Simulation summary

compound	space group	method	result
Au$_{14}$GeSb	Amm2	DFT-r2SCAN	electric field gradient V$_{zz}$ at Ge -0.66 ×10²¹ V/m²; magnitude of C$_{Q}$(Ge) 3.14 MHz; highest zero-field quadrupole resonance frequency of the Ge nuclei 0.523 MHz; electric field gradient V$_{zz}$ at Sb -7.57 ×10²¹ V/m²; Sb-site field-gradient asymmetry parameter 0.37
Sn$_{3}$Au$_{2}$Sc$_{3}$	P$\bar{6}$2m	DFT-r2SCAN	electric field gradient V$_{zz}$ at Sc 2.25 ×10²¹ V/m²; Sc-site field-gradient asymmetry parameter 0.16; magnitude of C$_{Q}$(Sc) 12.0 MHz; highest zero-field quadrupole resonance frequency of the Sc nuclei 2.56 MHz; electric field gradient V$_{zz}$ at Sn -10.0 ×10²¹ V/m²; Sn-site field-gradient asymmetry parameter 0.31
Rh$_{4}$Y$_{3}$Ge$_{4}$	Immm	DFT-r2SCAN	electric field gradient V$_{zz}$ at Rh -5.60 ×10²¹ V/m²; Rh-site field-gradient asymmetry parameter 0.62
Fe2IrPt2	Immm	DFT-r2SCAN	electric field gradient V$_{zz}$ at Fe -1.87 ×10²¹ V/m²; Fe-site field-gradient asymmetry parameter 0.26
InCu$_{2}$RuSc$_{4}$	R$\bar{3}$m	DFT-r2SCAN	electric field gradient V$_{zz}$ at Ru 4.48 ×10²¹ V/m²; Ru-site field-gradient asymmetry parameter 0.00; magnitude of C$_{Q}$(Ru) 49.8 MHz; highest zero-field quadrupole resonance frequency of the Ru nuclei 14.9 MHz; electric field gradient V$_{zz}$ at Cu -0.66 ×10²¹ V/m²; Cu-site field-gradient asymmetry parameter 0.00
CrRh4Zn3	P4/mmm	DFT-r2SCAN	electric field gradient V$_{zz}$ at Cr 0.14 ×10²¹ V/m²; Cr-site field-gradient asymmetry parameter 0.00; magnitude of C$_{Q}$(Cr) 0.493 MHz; highest zero-field quadrupole resonance frequency of the Cr nuclei 0.246 MHz; electric field gradient V$_{zz}$ at Rh 2.84 ×10²¹ V/m²; Rh-site field-gradient asymmetry parameter 0.72
SrRuSbO6	P312	DFT-r2SCAN	electric field gradient V$_{zz}$ at Sr -4.21 ×10²¹ V/m²; Sr-site field-gradient asymmetry parameter 0.01; magnitude of C$_{Q}$(Sr) 31.0 MHz; highest zero-field quadrupole resonance frequency of the Sr nuclei 5.17 MHz; electric field gradient V$_{zz}$ at Ru 1.79 ×10²¹ V/m²; Ru-site field-gradient asymmetry parameter 0.22
CuTc$_{2}$U	P4/mmm	DFT-r2SCAN	electric field gradient V$_{zz}$ at Tc -12.7 ×10²¹ V/m²; Tc-site field-gradient asymmetry parameter 0.29; magnitude of C$_{Q}$(Tc) 39.5 MHz; highest zero-field quadrupole resonance frequency of the Tc nuclei 6.54 MHz; electric field gradient V$_{zz}$ at Cu -1.77 ×10²¹ V/m²; Cu-site field-gradient asymmetry parameter 0.00
Li2GaH5	I41/amd	DFT-r2SCAN	electric field gradient V$_{zz}$ at Li -0.25 ×10²¹ V/m²; Li-site field-gradient asymmetry parameter 0.29; magnitude of C$_{Q}$(Li) 0.239 MHz; highest zero-field quadrupole resonance frequency of the Li nuclei 0.121 MHz; electric field gradient V$_{zz}$ at Ga 0.60 ×10²¹ V/m²; Ga-site field-gradient asymmetry parameter 0.00
OsCl$_{2}$F$_{2}$	Cmmm	r2SCAN+rVV10	electric field gradient V$_{zz}$ at Cl -16.8 ×10²¹ V/m²; Cl-site field-gradient asymmetry parameter 0.67; magnitude of C$_{Q}$(Cl) 33.2 MHz; highest zero-field quadrupole resonance frequency of the Cl nuclei 17.8 MHz; electric field gradient V$_{zz}$ at F 11.8 ×10²¹ V/m²; F-site field-gradient asymmetry parameter 0.05
CoLa$_{2}$CaSr	P4/mmm	DFT-r2SCAN	electric field gradient V$_{zz}$ at Sr -0.58 ×10²¹ V/m²; Sr-site field-gradient asymmetry parameter 0.00; magnitude of C$_{Q}$(Sr) 4.29 MHz; highest zero-field quadrupole resonance frequency of the Sr nuclei 0.715 MHz; electric field gradient V$_{zz}$ at Ca -5.58 ×10²¹ V/m²; Ca-site field-gradient asymmetry parameter 0.00
Cd5ZnBr12	C2/m	r2SCAN+rVV10	electric field gradient V$_{zz}$ at Zn 0.177 ×10²¹ V/m²; Zn-site field-gradient asymmetry parameter 0.02; magnitude of C$_{Q}$(Zn) 0.523 MHz; highest zero-field quadrupole resonance frequency of the Zn nuclei 0.157 MHz
Mn3Sb4(N2H4)2(OH)2S8	P-1	r2SCAN+rVV10	electric field gradient V$_{zz}$ at O 10.3 ×10²¹ V/m²; O-site field-gradient asymmetry parameter 0.13; magnitude of C$_{Q}$(O) 6.35 MHz; highest zero-field quadrupole resonance frequency of the O nuclei 1.90 MHz
BaCaGa2	Cmcm	DFT-r2SCAN	electric field gradient V$_{zz}$ at Ba -4.13 ×10²¹ V/m²; Ba-site field-gradient asymmetry parameter 0.52; magnitude of C$_{Q}$(Ba) 23.6 MHz; highest zero-field quadrupole resonance frequency of the Ba nuclei 12.3 MHz; electric field gradient V$_{zz}$ at Ca 0.78 ×10²¹ V/m²; Ca-site field-gradient asymmetry parameter 0.30
CeAgK$_{2}$Br$_{6}$	P2$_{1}$/c	r2SCAN+U	electric field gradient V$_{zz}$ at K -0.66 ×10²¹ V/m²; K-site field-gradient asymmetry parameter 0.52; magnitude of C$_{Q}$(K) 0.965 MHz; highest zero-field quadrupole resonance frequency of the K nuclei 0.504 MHz; electric field gradient V$_{zz}$ at Ag 1.22 ×10²¹ V/m²; Ag-site field-gradient asymmetry parameter 0.96
MoTa$_{4}$OSe$_{9}$	R3m	r2SCAN+rVV10	electric field gradient V$_{zz}$ at Mo -7.80 ×10²¹ V/m²; Mo-site field-gradient asymmetry parameter 0.00; magnitude of C$_{Q}$(Mo) 4.15 MHz; highest zero-field quadrupole resonance frequency of the Mo nuclei 1.24 MHz; electric field gradient V$_{zz}$ at O -5.32 ×10²¹ V/m²; O-site field-gradient asymmetry parameter 0.00
Al$_{4}$IrCo$_{2}$	R$\bar{3}$m	DFT-r2SCAN	electric field gradient V$_{zz}$ at Co 0.62 ×10²¹ V/m²; magnitude of C$_{Q}$(Co) 6.27 MHz; highest zero-field quadrupole resonance frequency of the Co nuclei 1.31 MHz
AcKSiS$_{4}$	P2$_{1}$/m	r2SCAN+rVV10	electric field gradient V$_{zz}$ at K 0.80 ×10²¹ V/m²; K-site field-gradient asymmetry parameter 0.80; magnitude of C$_{Q}$(K) 1.16 MHz; highest zero-field quadrupole resonance frequency of the K nuclei 0.641 MHz; electric field gradient V$_{zz}$ at Ac -17.5 ×10²¹ V/m²; Ac-site field-gradient asymmetry parameter 0.76
AlPSe	C2/m	r2SCAN+rVV10	electric field gradient V$_{zz}$ at Al -2.80 ×10²¹ V/m²; Al-site field-gradient asymmetry parameter 0.20; magnitude of C$_{Q}$(Al) 9.94 MHz; highest zero-field quadrupole resonance frequency of the Al nuclei 2.96 MHz; electric field gradient V$_{zz}$ at P -10.7 ×10²¹ V/m²; P-site field-gradient asymmetry parameter 0.68
Rb2CuTaS4	Fddd	r2SCAN+rVV10	electric field gradient V$_{zz}$ at Rb 1.53 ×10²¹ V/m²; Rb-site field-gradient asymmetry parameter 0.74; magnitude of C$_{Q}$(Rb) 4.94 MHz; highest zero-field quadrupole resonance frequency of the Rb nuclei 2.68 MHz; electric field gradient V$_{zz}$ at Cu -1.47 ×10²¹ V/m²; Cu-site field-gradient asymmetry parameter 0.45
Cu$_{2}$MgSc	P4/mmm	DFT-r2SCAN	electric field gradient V$_{zz}$ at Sc -0.31 ×10²¹ V/m²; Sc-site field-gradient asymmetry parameter 0.00; magnitude of C$_{Q}$(Sc) 1.66 MHz; highest zero-field quadrupole resonance frequency of the Sc nuclei 0.356 MHz; electric field gradient V$_{zz}$ at Mg -0.59 ×10²¹ V/m²; Mg-site field-gradient asymmetry parameter 0.00
InZnAg$_{6}$	P4/mmm	DFT-r2SCAN	electric field gradient V$_{zz}$ at Zn -1.19 ×10²¹ V/m²; Zn-site field-gradient asymmetry parameter 0.00; magnitude of C$_{Q}$(Zn) 3.52 MHz; highest zero-field quadrupole resonance frequency of the Zn nuclei 1.06 MHz; electric field gradient V$_{zz}$ at In 2.98 ×10²¹ V/m²; In-site field-gradient asymmetry parameter 0.00
C$_{16}$H$_{17}$NO$_{6}$	P$\bar{1}$	r2SCAN+rVV10	electric field gradient V$_{zz}$ at N -2.40 ×10²¹ V/m²; N-site field-gradient asymmetry parameter 0.08; magnitude of C$_{Q}$(N) 1.19 MHz; highest zero-field quadrupole resonance frequency of the N nuclei 0.913 MHz
C$_{20}$H$_{18}$N$_{8}$NiS$_{4}$	P$\bar{1}$	r2SCAN+rVV10	electric field gradient V$_{zz}$ at Ni -15.2 ×10²¹ V/m²; Ni-site field-gradient asymmetry parameter 0.62; magnitude of C$_{Q}$(Ni) 59.4 MHz; highest zero-field quadrupole resonance frequency of the Ni nuclei 31.5 MHz
Zn$_{3}$PdLa$_{2}$Ge$_{4}$	P$\bar{4}$m2	DFT-r2SCAN	electric field gradient V$_{zz}$ at La -2.68 ×10²¹ V/m²; La-site field-gradient asymmetry parameter 0.85; magnitude of C$_{Q}$(La) 13.4 MHz; highest zero-field quadrupole resonance frequency of the La nuclei 2.64 MHz; electric field gradient V$_{zz}$ at Pd -2.39 ×10²¹ V/m²; Pd-site field-gradient asymmetry parameter 0.00
SnIr$_{5}$Y$_{2}$Si$_{2}$	P4/mbm	DFT-r2SCAN	electric field gradient V$_{zz}$ at Y 4.49 ×10²¹ V/m²; Y-site field-gradient asymmetry parameter 0.15; electric field gradient V$_{zz}$ at Sn 3.19 ×10²¹ V/m²; Sn-site field-gradient asymmetry parameter 0.00; electric field gradient V$_{zz}$ at Si -1.58 ×10²¹ V/m²
PdNi$_{9}$V$_{2}$	P4/mmm	DFT-r2SCAN	electric field gradient V$_{zz}$ at V -0.02 ×10²¹ V/m²; electric field gradient V$_{zz}$ at Pd -3.07 ×10²¹ V/m²; Pd-site field-gradient asymmetry parameter 0.12; magnitude of C$_{Q}$(Pd) 49.0 MHz; highest zero-field quadrupole resonance frequency of the Pd nuclei 14.7 MHz
PuScRb$_{2}$S$_{4}$	P2/m	r2SCAN+rVV10	electric field gradient V$_{zz}$ at Sc 1.01 ×10²¹ V/m²; Sc-site field-gradient asymmetry parameter 0.55; magnitude of C$_{Q}$(Sc) 5.39 MHz; highest zero-field quadrupole resonance frequency of the Sc nuclei 1.12 MHz
SnZn$_{2}$Zr	P4/mmm	DFT-r2SCAN	electric field gradient V$_{zz}$ at Zr -3.69 ×10²¹ V/m²; Zr-site field-gradient asymmetry parameter 0.00; magnitude of C$_{Q}$(Zr) 15.7 MHz; highest zero-field quadrupole resonance frequency of the Zr nuclei 4.71 MHz; electric field gradient V$_{zz}$ at Zn 4.90 ×10²¹ V/m²; Zn-site field-gradient asymmetry parameter 0.69
BiRh$_{2}$Ca$_{2}$	C2/c	DFT-r2SCAN	electric field gradient V$_{zz}$ at Bi -13.6 ×10²¹ V/m²; Bi-site field-gradient asymmetry parameter 0.99; magnitude of C$_{Q}$(Bi) 138 MHz; highest zero-field quadrupole resonance frequency of the Bi nuclei 21.1 MHz
PdAg2Zn5	I4/mmm	DFT-r2SCAN	electric field gradient V$_{zz}$ at Pd 0.18 ×10²¹ V/m²; Pd-site field-gradient asymmetry parameter 0.00; magnitude of C$_{Q}$(Pd) 2.86 MHz; highest zero-field quadrupole resonance frequency of the Pd nuclei 0.857 MHz; electric field gradient V$_{zz}$ at Ag 3.22 ×10²¹ V/m²; Ag-site field-gradient asymmetry parameter 0.00
Rh$_{5}$MnS$_{8}$	F$\bar{4}$3m	DFT-r2SCAN	electric field gradient V$_{zz}$ at Mn 0.00 ×10²¹ V/m²